We ran r²SCAN on BrLa6N3S4 (Pnma, no. 62) and found that its energy above hull is 0.0 meV/atom, its cohesive energy is 5.88 eV/atom and its density is 5.36 g/cm³.
We ran r2SCAN+U on Ag2Cl6HMn (Pnnm, no. 58) and found that its energy above hull is 69 meV/atom and its density is 3.69 g/cm³.
We ran r²SCAN on La2O4SeSi (Pbcm, no. 57) and found that its energy above hull is 0.0 meV/atom, its cohesive energy is 6.64 eV/atom and its density is 5.74 g/cm³. Measurements on it find a density of 5.813 g/cm³ (orthorhombic, single crystal, 111 K, calculated from X-ray cell).
We ran r2SCAN+rVV10 on RbTaCl6 (C2/c) and found that its energy above hull is 0.0 meV/atom, its cohesive energy is 4.02 eV/atom, its density is 3.73 g/cm³ and its formation energy with spin-orbit coupling is -1.892 eV/atom. When RbTaCl6 (phase not stated) is measured, the formation enthalpy is -1363.9 kJ/mol (single crystal, 298 K).
We ran r²SCAN on Ag6Mo2O7ClF3 (P3m1) and found that its energy above hull is 0.0 meV/atom, its cohesive energy is 4.15 eV/atom and its density is 6.11 g/cm³.
We ran r²SCAN on CsF6NaNp (P-31c, no. 163) and found that its energy above hull is 46 meV/atom, its cohesive energy is 4.83 eV/atom, its density is 4.18 g/cm³ and its formation energy with spin-orbit coupling is -3.568 eV/atom.
We ran r²SCAN on AlHf2Ni2Sb (I-42d, no. 122) and found that its energy above hull is 0.0 meV/atom, its cohesive energy is 5.40 eV/atom, its density is 9.66 g/cm³ and its formation energy with spin-orbit coupling is -0.704 eV/atom.
We ran r2SCAN+rVV10 on C16H18Cu3N2O18P4 (P-1, no. 2) and found that its energy above hull is 209 meV/atom, its cohesive energy is 4.95 eV/atom and its density is 2.36 g/cm³.
When Tl3La2CeTe6 (C2/m) is calculated with r2SCAN+rVV10, the energy above hull is 0.0 meV/atom, the cohesive energy is 4.20 eV/atom, the density is 6.70 g/cm³ and the formation energy with spin-orbit coupling is -1.257 eV/atom.
We ran r2SCAN+rVV10 on HfSnS3 (P21/m) and found that its energy above hull is 92 meV/atom, its cohesive energy is 5.09 eV/atom, its density is 5.47 g/cm³ and its formation energy with spin-orbit coupling is -1.206 eV/atom. Measurements on HfSnS3 (orthorhombic, Pnma) find a density of 5.578 g/cm³ (calculated from X-ray cell).
When O9S3Sr (P21, no. 4) is calculated with r²SCAN, the energy above hull is 21 meV/atom, the cohesive energy is 4.51 eV/atom and the density is 2.85 g/cm³.
We ran r²SCAN on La5CuS8 (I-4) and found that its energy above hull is 103 meV/atom, its cohesive energy is 5.55 eV/atom and its density is 5.13 g/cm³.
When Br6In2NaU (R3, no. 146) is calculated with r2SCAN+U, the energy above hull is 28 meV/atom and the density is 4.41 g/cm³.
When C5H5N5O5 (C2/c, no. 15) is calculated with r2SCAN+rVV10, the energy above hull is 517 meV/atom, the cohesive energy is 4.62 eV/atom and the density is 2.01 g/cm³.
We ran r2SCAN+U on FeO3Y (R-3c, no. 167) and found that its energy above hull is 74 meV/atom and its density is 5.65 g/cm³. In the lab, FeO3Y (perovskite, Pnma) shows a density of 5.667 g/cm³ (from unit-cell volume).
We ran r²SCAN on Li2O15U3V2 (I41/amd, no. 141) and found that its energy above hull is 0.0 meV/atom, its cohesive energy is 6.19 eV/atom, its density is 5.32 g/cm³ and its formation energy with spin-orbit coupling is -2.960 eV/atom.
When C7H12N12O4S (P-1) is calculated with r2SCAN+rVV10, the energy above hull is 336 meV/atom, the cohesive energy is 4.40 eV/atom and the density is 1.72 g/cm³.
We ran r²SCAN on Bi3O7Os (P21, no. 4) and found that its energy above hull is 16 meV/atom, its cohesive energy is 4.42 eV/atom, its density is 9.70 g/cm³ and its formation energy with spin-orbit coupling is -1.119 eV/atom.
When CoCl2·2H2O (C2/m, no. 12) is calculated with r2SCAN+U+rVV10, the energy above hull is 2 meV/atom and the density is 2.59 g/cm³. Experimentally, it has a density of 2.477 g/cm³ (monoclinic).
When Tl3Sc2SbSe6 (C2/m) is calculated with r2SCAN+rVV10, the energy above hull is 0.0 meV/atom, the cohesive energy is 3.98 eV/atom, the density is 6.77 g/cm³ and the formation energy with spin-orbit coupling is -1.063 eV/atom.
When AcLiO4Si (Pnma, no. 62) is calculated with r²SCAN, the energy above hull is 27 meV/atom, the cohesive energy is 6.24 eV/atom, the density is 5.90 g/cm³ and the formation energy with spin-orbit coupling is -3.214 eV/atom.
We ran r²SCAN on CuK2O12Pu3 (C2/m, no. 12) and found that its energy above hull is 76 meV/atom, its cohesive energy is 4.97 eV/atom, its density is 6.05 g/cm³ and its formation energy with spin-orbit coupling is -2.309 eV/atom.
We ran r2SCAN+rVV10 on sulvanite-type Cu3TaTe4 and found that its energy above hull is 0.0 meV/atom, its cohesive energy is 4.14 eV/atom, its density is 7.12 g/cm³ and its formation energy with spin-orbit coupling is -0.290 eV/atom.
When C8H12Br2N5ORe (P-1) is calculated with r2SCAN+rVV10, the energy above hull is 292 meV/atom, the cohesive energy is 4.52 eV/atom, the density is 2.56 g/cm³ and the formation energy with spin-orbit coupling is -0.119 eV/atom.
We ran r2SCAN+rVV10 on CH3NH3SnBr3 (Pm) and found that its energy above hull is 41 meV/atom, its cohesive energy is 3.39 eV/atom, its density is 3.25 g/cm³ and its formation energy with spin-orbit coupling is -0.518 eV/atom.
When VTe2 (P63/mmc) is calculated with r2SCAN+rVV10, the energy above hull is 123 meV/atom, the cohesive energy is 3.74 eV/atom, the density is 6.60 g/cm³ and the formation energy with spin-orbit coupling is -0.420 eV/atom.
We ran r2SCAN+rVV10 on Na2S3Sn2 (Cm, no. 8) and found that its energy above hull is 10 meV/atom, its cohesive energy is 3.53 eV/atom, its density is 3.56 g/cm³ and its formation energy with spin-orbit coupling is -0.888 eV/atom.
We ran r2SCAN+rVV10 on LiPoTl (P4/nmm, no. 129) and found that its energy above hull is 8 meV/atom, its cohesive energy is 2.74 eV/atom, its density is 7.82 g/cm³ and its formation energy with spin-orbit coupling is -0.512 eV/atom.
We ran r2SCAN+rVV10 on C13H17BrN2O (P21, no. 4) and found that its energy above hull is 158 meV/atom, its cohesive energy is 4.69 eV/atom and its density is 1.55 g/cm³.
We ran r²SCAN on PaFe4P12 (Im-3) and found that its energy above hull is 0.0 meV/atom, its cohesive energy is 4.42 eV/atom, its density is 5.88 g/cm³ and its formation energy with spin-orbit coupling is -0.555 eV/atom.
When Br6In2MgMn (P-1, no. 2) is calculated with r2SCAN+U+rVV10, the energy above hull is 49 meV/atom and the density is 4.56 g/cm³.
When I6PdTe (C2/m, no. 12) is calculated with r2SCAN+rVV10, the energy above hull is 79 meV/atom, the cohesive energy is 2.06 eV/atom, the density is 5.23 g/cm³ and the formation energy with spin-orbit coupling is -0.095 eV/atom.